Calculated properties

compound & space group & system & method & result \\
\hline
Ca$_4$Ag$_2$ZnGa & R-3m & - & r2SCAN meta-GGA & states at the Fermi level 0.47 per eV per atom \\
SrAu2F8 & I422 & at 300 K & r2SCAN meta-GGA & lattice thermal conductivity within one 100 nm grain (a) 0.98 W/(m K); lattice thermal conductivity within one 100 nm grain (b) 0.98 W/(m K); lattice thermal conductivity within one 100 nm grain (c) 1.4 W/(m K) \\